Computed values

Sr5Pd4S [No. 71] by r2SCAN meta-GGA => unit-cell volume (Z = 2) 552.2 Å³
Zn3Sb2 [No. 224] by PET-OMat-S (machine-learned potential) => cell volume V (Z = 2) 263.4 Å³
PbNb6S8 [No. 147] by r2SCAN+rVV10 => unit cell volume 270.8 Å³, number of atoms in the cell 15
YAuSn [No. 186] by DFT-LDA => unit-cell volume (6 atoms) 132.7 Å³
Ti2SSe3 [P-3m1] by r2SCAN+rVV10 => unit cell volume 256.6 Å³, number of atoms in the cell 12
Pd2CuAl [I4/mmm] by r2SCAN meta-GGA => unit cell volume (Z = 2) 108.6 Å³
CsRbBi2S4 [C2] by r2SCAN meta-GGA => cell volume V 577.8 Å³, number of formula units Z 2
TlCu2NbS4 [No. 40] by HSE06 hybrid DFT => unit-cell volume (Z = 4) 806.7 Å³
CuC10N2H8Cl4 [No. 2] by r2SCAN+rVV10 => unit cell volume 308.2 Å³, number of formula units Z 1
VB2O4 [No. 60] by r2SCAN+U => unit cell volume 283.6 Å³, number of atoms in the cell 28, volume per atom 10.13 Å³
MgNi2O4 [Imma] by r2SCAN+U => unit cell volume (28 atoms) 278.0 Å³, volume per atom 9.930 Å³
LiZnAs [No. 36] by GGA-PBEsol => unit cell volume 195.3 Å³, number of formula units Z 4, volume per atom 16.28 Å³
Y2CrO6 [No. 15] by r2SCAN meta-GGA => cell volume V (36 atoms) 441.4 Å³
ordered Ti4FeZn0.5Cd0.5 [No. 139] by HSE06 hybrid DFT => conventional cell volume (24 atoms) 374.8 Å³, volume per atom 15.62 Å³
Ti2PtAuIn2 [No. 187] by DFT-LDA => conventional cell volume 102.4 Å³, number of atoms in the cell 6, volume per atom 17.06 Å³
Co4Ru2NiPdCu6 [No. 38] by r2SCAN meta-GGA => volume of the unit cell 334.2 Å³, number of atoms in the cell 28, volume per atom 11.93 Å³
Sr2HfZrO6 [No. 87] by GGA-PBEsol => volume of the conventional unit cell 271.8 Å³, number of formula units Z 2, volume per atom 13.59 Å³
ZrTi2PtO [No. 140] by r2SCAN meta-GGA => volume of the unit cell (20 atoms) 293.3 Å³
Ta2VC3 [C2/c] by r2SCAN meta-GGA => cell volume V (Z = 4) 253.0 Å³
Zr5AgIn2 [No. 65] by r2SCAN meta-GGA => conventional cell volume (16 atoms) 348.6 Å³
alpha-NSe by DFT-LDA => cell volume 526.3 Å³, number of formula units Z 16
YRh2 [No. 227] by GGA-PBEsol => unit cell volume (Z = 8) 412.6 Å³
SbS2 [No. 12] by MACE-MPA-0+D3(BJ) (machine-learned potential) => volume of the unit cell (Z = 4) 298.1 Å³
Ta3NbC4 [P-6m2] by MACE-MPA-0 (machine-learned potential) => unit cell volume 104.9 Å³, number of formula units Z 1, volume per atom 13.11 Å³
AuScO [No. 129] by r2SCAN+rVV10 => conventional cell volume 92.10 Å³, number of atoms in the cell 6
delafossite AgCoO2 [No. 166] by r2SCAN+U => cell volume (hexagonal axes, 12 atoms) 130.8 Å³, volume per atom 10.90 Å³
V4CuAgGa2 [Pm] by HSE06 hybrid DFT => unit cell volume 111.6 Å³, number of atoms in the cell 8
LiF5 [No. 141] by r2SCAN meta-GGA => unit-cell volume (24 atoms) 271.9 Å³
half-Heusler TiNiSn by r2SCANh => unit cell volume (Z = 4) 203.8 Å³
Ga3SbAs2 [No. 156] by AM05 => conventional cell volume 151.0 Å³, number of formula units Z 1, volume per atom 25.16 Å³
Ir2(SO4)3 [No. 230] by HSE06 hybrid DFT => unit-cell volume 1598 Å³, number of formula units Z 8, volume per atom 11.75 Å³
rocksalt RbH [No. 225] by revPBE+D3 => conventional cell volume 214.9 Å³, number of atoms in the cell 8, volume per atom 26.86 Å³